Computed values

When Ag migration by the interstitial mechanism in InP (zinc-blende, charge +1) is calculated with RPA+ on HSE06's orbitals, the migration barrier (in all three dimensions) is 0.44 eV.

When Mn2Sb2O7 [P3121] is calculated with r²SCAN+U, the mean electron effective mass is 0.31 m_e.

We ran r²SCAN+U+rVV10 on MnFeCl5 [C2/c] and found that its volume is 26 Å³/atom.

We ran r²SCAN on W3P [I-42m] and found that its electrons per atom (filled shells, W 5d) is 5.1, its band centre from the Fermi level (filled shells, W 5d) is -3.41 eV, its electrons per atom (filled shells, P 3p) is 3.4 and its band centre from the Fermi level (filled shells, P 3p) is -6.41 eV.

When CsCl-type CaTe is calculated with r²SCAN shifted to the HSE06 gap + SOC, the refractive index at long wavelengths is 2.87, the electronic permittivity is 8.25, the refractive index at 589 nm is 3.44, the onset of direct absorption at 1 per μm is 1.84 eV, the calculated onset above band gap is 1.48 eV and the onset of direct absorption at 10 per μm is 2.29 eV.

We ran r²SCAN with HSE06 band edges on a silicon antisite on the scandium site in pyrochlore-type Sc2Si2O7 and found that its transition level above valence band (+1/0) is 4.30 eV, its transition level below conduction band (+1/0) is 1.37 eV, its transition level above valence band (0/-1) is 5.40 eV and its transition level below conduction band (0/-1) is 0.28 eV.

When Y4GaGe3 [Pmm2] is calculated with r²SCAN, the absorption of a small sphere in water (400 to 700 nm) is 13 μm²/μm³ and the absorption of a small sphere in water (700 to 1350 nm) is 8.2 μm²/μm³.

We ran MACE-MPA-0 (machine-learned potential) on NiCrF6 [R-3] (in the unit cell of NiMoF6) and found that its lowest optical phonon at the zone centre (negative if imaginary) is 77.37 cm⁻¹.

When the (001) surface of SrAg2GeF8 [P2/m] (ending in 3 F over SrGe, from the bulk band edges) is calculated with r²SCAN, the surface electron affinity is 4.2 eV.

Experimentally, As2Se3 (amorphous) has a shear modulus of 8 GPa. Experimentally, As2Se3 (amorphous, glass) has a Young's modulus of 18.3 GPa. We ran r²SCAN+rVV10 on alpha-As2Se3 and found that its shear modulus is 13 GPa and its Young's modulus is 33 GPa.

We ran PBEsol on the (001) surface of KCuS [Pnma] (12.4 Å film) and found that its surface electron affinity is 2.6 eV.

We ran r²SCAN on CuScOS [R-3m] (temp. 300 K) and found that its median free path (heat carriers) is 13 nm, its median speed (heat carriers) is 2.9 km/s and its median lifetime (heat carriers) is 4.5 ps.

We ran r²SCAN on InVO4 [Cmcm] (temp. 300 K) and found that its lattice thermal conductivity is 12 W/(m K), its isotopically pure lattice thermal conductivity is 12 W/(m K), its lattice thermal conductivity in 100 nm grains is 6.2 W/(m K), its lattice thermal diffusivity is 5.2 mm²/s, its isochoric heat capacity is 2.25 MJ/(m³ K) and its heat capacity weighted anharmonic linewidth percent of frequency is 1.5.

We ran rev-vdW-DF2 on Ti5In6 [C2/m] and found that its density of states within about 0.4 eV of the Fermi level is 0.839 states/eV per atom.

When Ba2SrTi2O7 [I4/mmm] is calculated with r²SCAN+rVV10, the net magnetic moment is 0.0 μB/atom.

We ran r²SCAN on the 99Ru Mössbauer resonance in Ba2Ru2Ga5 [P4/mmm] and found that its isomer shift against Ru metal (Ru) is -0.24 mm/s, its quadrupole coupling (Ru) is 0.17 mm/s, its field gradient Vzz (Ru) is 2.19 ×10²¹ V/m² and its field gradient's asymmetry (Ru) is 0.00.

When p-type transport in hexagonal Y2O2S is calculated with r²SCAN + SOC, the Seebeck coefficient at 900 K (doping 1e+18 per cm³) is 739 μV/K, the Seebeck coefficient at 900 K (doping 1e+19 per cm³) is 541 μV/K, the Seebeck coefficient at 900 K (doping 1e+20 per cm³) is 344 μV/K and the Seebeck coefficient at 900 K (doping 1e+21 per cm³) is 153 μV/K.

When TiZnCd2 [P4/mmm] is calculated with r²SCAN (remark: without LO-TO splitting), the highest zone-center phonon frequency is 231 cm-1.

We ran HSE06 on a titanium vacancy defect in antiferrodistortive SrTiO3 (remark: sensitive to the host's soft mode; the perfect host can distort, which the reference lacks; the host may rearrange around v_Ti(0); v_Ti can rearrange into a lower defect; shallow levels aren't counted) and found that its highest stable charge is 0 e.

When F on S's site in KNbS2 [P63/mmc] is calculated with r²SCAN with HSE06 band edges, the emission width at 300 K (electron capture at charge +1) is 0.37 eV.

When C substituting for Ge (site 7 of 7) in SnSi6Ge7 [Cm] (1 in 21) is calculated with PBEsol, the substitution energy is 1.3 eV.

We ran r²SCAN with HSE06 band edges on a phosphorus antisite on the gallium site in ordered Ga0.75Al0.25P [P-43m] (defect formation energy minimized over growth conditions) and found that its formation energy with Fermi level at valence band top (charge +2) is -0.31 eV, its formation energy with Fermi level at valence band top (charge +1) is 0.75 eV, its formation energy with Fermi level at valence band top (charge 0) is 2.13 eV, its formation energy with Fermi level at valence band top (charge -1) is 4.08 eV and its formation energy with Fermi level at valence band top (charge -2) is 6.53 eV.

We ran r²SCAN+U and HSE06 on AlCrF5 [Immm] (remark: has imaginary modes) and found that its highest polar longitudinal frequency is 798 cm-1.

When Cr on InAlAs2(110) is calculated with r²SCAN with HSE06 band edges (remark: this method failed a lab check: a barrier's change between two contacts on one III–V crystal; this method failed a lab check: a barrier's change between two nitrides or other such compounds on Si or Ge), the electron barrier is 0.223 eV and the hole barrier is 1.14 eV.